First-principles data

r2SCAN predicts that orthorhombic NaCN$_{2}$H in Pbcm, No. 57 has a field gradient Vzz (Na) of -0.37 ×10²¹ V/m², a field gradient's asymmetry (Na) of 0.12, a quadrupole coupling size (Na) of 0.931 MHz, a highest NQR line (Na) of 0.467 MHz, a field gradient Vzz (C) of -4.14 ×10²¹ V/m² and a field gradient's asymmetry (C) of 0.21.
r2SCAN predicts that monoclinic La$_{5}$N$_{6}$Sr in C2/m, No. 12 has a field gradient Vzz (Sr) of 1.12 ×10²¹ V/m², a field gradient's asymmetry (Sr) of 0.32, a quadrupole coupling size (Sr) of 8.26 MHz and a highest NQR line (Sr) of 1.37 MHz.
r2SCAN predicts that trigonal AcIO$_{8}$Tc$_{2}$ in P$\bar{3}$m1, No. 164 has a field gradient Vzz (I) of 16.8 ×10²¹ V/m², a field gradient's asymmetry (I) of 0.00, a quadrupole coupling size (I) of 279 MHz and a highest NQR line (I) of 83.7 MHz.
r2SCAN gives ScCr2Pd9 in P4/mmm a field gradient Vzz (Sc) of -0.11 ×10²¹ V/m², a field gradient's asymmetry (Sc) of 0.00, a quadrupole coupling size (Sc) of 0.598 MHz and a highest NQR line (Sc) of 0.128 MHz.
r2SCAN predicts that rhombohedral IrRh$_{2}$Y in R$\bar{3}$m, No. 166 has a field gradient Vzz (Rh) of -3.30 ×10²¹ V/m².
r2SCAN+U gives Ni2MnGeO6 in R3 a field gradient Vzz (Mn) of 0.191 ×10²¹ V/m², a field gradient's asymmetry (Mn) of 0.00, a quadrupole coupling size (Mn) of 1.52 MHz, a highest NQR line (Mn) of 0.457 MHz, a field gradient Vzz (Ge) of 2.16 ×10²¹ V/m² and a field gradient's asymmetry (Ge) of 0.00.
r2SCAN predicts that BaHgPdF6 in C2 has a field gradient Vzz (Ba) of -8.70 ×10²¹ V/m², a field gradient's asymmetry (Ba) of 0.23, a quadrupole coupling size (Ba) of 49.6 MHz and a highest NQR line (Ba) of 25.0 MHz.
r2SCAN+U+rVV10 gives Rb2KVI6 in R-3 a field gradient Vzz (Rb) of 1.97 ×10²¹ V/m², a field gradient's asymmetry (Rb) of 0.00, a quadrupole coupling size (Rb) of 6.37 MHz, a highest NQR line (Rb) of 3.19 MHz, a field gradient Vzz (K) of 0.74 ×10²¹ V/m² and a field gradient's asymmetry (K) of 0.00.